r2SCAN+rVV10 gives Tl3InPu2Te6 (C2/m, monoclinic) a unit cell volume (Z = 2) of 831.4 Å³.